First-principles data

LDA predicts that Sr2AuNi2 (Immm) has a theoretical band-gap energy of 0.00 eV.
Experiment gives unstrained FePt3 (isoferroplatinum, Pm-3m) a density of 18.42 g/cm³ (calculated from X-ray cell). PBEsol gives L12 FePt3 (Pm-3m) (+1.6% biaxial strain in the (001) plane) (remark: not the ground state) a mass per unit volume of 18.33 g cm⁻³, a nearest-neighbor distance averaged over all atoms of 2.723 Å, a shortest Fe–X distance (X in the first shell) of 2.723 Å, a largest Fe–ligand distance in the first coordination shell of 2.770 Å and a strain perpendicular to the (001) plane of -1.881 %.
r2SCAN+rVV10 gives beta-tellurium dioxide(010) (outermost layer O, subsurface Te, O and O) an E_CBM − E_SS (lowest unoccupied surface state) of 0.16 eV and a directionally averaged tensile surface stress of -0.1 N/m.
In the lab, FeSiO3 (P21/c) shows a density of 3.9 g/cm³ (clinoferrosilite). r2SCAN+U predicts that clinoferrosilite (ferrous metasilicate) has an E_hull of 0.0 meV per atom and a mass per unit volume of 3.97 g cm⁻³.
PBEsol gives the (100) surface of SnGe2 (I-4m2) (4.2 Å film, hydrogen-capped) a surface energy referenced to the bulk and molecular H2 of 0.364 J/m^2.
r2SCAN predicts that WNi4Pd3 (I4/mmm) has a N(E_F) with SOC of 0.67 per eV per atom.
r2SCAN+U+rVV10 gives Rb2LiVI6 (C2/m) an electron effective mass along b of 2.8 m₀ and an electron effective mass m_e* along the a direction of 3.5 m₀.
r2SCAN+U+rVV10 gives Ni3(P2O7)2 (P-1) an E_hull of 113 meV per atom and a mass per unit volume of 3.72 g cm⁻³.
HSE06 predicts that an O-site vacancy (V_O) in tin monoxide (Pmn21) (remark: further charges may be stable) has a charge-state transition level (1+/2+) referenced to the VBM of 0.64 eV, a charge-state transition level (1+/2+) under the CBM of 1.44 eV, a charge-state transition level (0/1+) referenced to the VBM of 0.77 eV and a donor ionization energy (0/1+) of 1.31 eV.
r2SCAN+rVV10 gives C7H6Cl2O3S (P-1) a stiffness matrix element C24 of -7.0 GPa, a stiffness matrix element C25 of -3.8 GPa, a stiffness matrix element C26 of 1.2 GPa, a stiffness matrix element C34 of -4.0 GPa, a stiffness matrix element C35 of -1.7 GPa and a stiffness matrix element C36 of 3.5 GPa.
r2SCAN gives Zr3GeO8 (I-42m) an electric field gradient V_zz at Ge of 4.90 ×10²¹ V/m², a η_Q(Ge) of 0.00, an absolute value of the nuclear quadrupole coupling constant of germanium of 23.2 MHz and a highest ν_NQR(Ge) of 3.87 MHz.
r2SCAN gives Ca2YAu3 (Cmmm) a bulk modulus B of 66 GPa.
HSE06 predicts that AgCuIn2Te2Se2 (C2) has a theoretical band-gap energy of 0.78 eV.
r2SCAN predicts that HfTi2Pd (P4mm) has a stiffness matrix element C11 of 212 GPa, a stiffness matrix element C12 of 87.8 GPa, a stiffness matrix element C13 of 116 GPa, a stiffness matrix element C33 of 163 GPa, a stiffness matrix element C44 of 77.8 GPa and a stiffness matrix element C66 of 68.6 GPa.
r2SCAN+rVV10 gives Tl3ThNp2Te6 (C2/m) a neptunium 6d occupation number per atom of 2.1, a neptunium 5f occupation number per atom of 4.2, a centroid of the occupied Np 5f PDOS (E_F = 0) of -1.93 eV, a tellurium 5s occupation number per atom of 1.7, a centroid of the occupied Te 5s PDOS (E_F = 0) of -12.03 eV and a tellurium 5p occupation number per atom of 4.4.
r2SCAN predicts that Rb3Li2AuF9 (P-3m1) has an electron DOS effective mass of 6.1 m₀, a N_c at 300 K of 3.8e+20 cm^-3, an energy separation to the next conduction band of the same spin of 0.37 eV, a DOS effective mass m*_DOS (holes) of 19 m₀, an effective valence band density of states (300 K) of 2.2e+21 cm^-3 and a VB1–VB2 splitting in the spin channel of the VBM of 0.71 eV.
HSE06 predicts that Pt2Zn4AlSi (P-6m2) has an average DOS within approximately ±0.2 eV of the Fermi level of 0.128 states/eV per atom.
r2SCAN gives SrAuAs (P63/mmc) a L* of 74, a CIELAB a* (+ red, − green) of -5, a CIELAB b* of 2 and a C*_ab of 5.
r2SCAN gives Ca2Ni5Cu5 (Pmmm) a bulk modulus B of 125 GPa.
r2SCAN gives Be2(BO3)(OH)·H2O (P1) a Kurtz–Perry effective second-harmonic generation coefficient d_KP of 0.65 pm/V, a max. d_SHG (all polarizations parallel) of 1.33 pm/V and a Miller δ of 0.227 pm/V.
r2SCAN gives Nb2PdPt3 (Pmm2) a resistivity–mean free path product along the worst axis of 24.3 ×10⁻¹⁶ Ω m².
r2SCAN gives SrCa2Au4 (Immm) a D(E_F) of 0.40 per eV per atom.
r2SCAN gives Hf2Mo (C2/m) a volume of 19.6 Å³ per atom.
r2SCAN predicts that Hf2CuGe4(010) (Cmcm) (outermost layer Ge, subsurface Hf) has a Δz of surface Ge (positive away from the slab center) of -0.09 Å.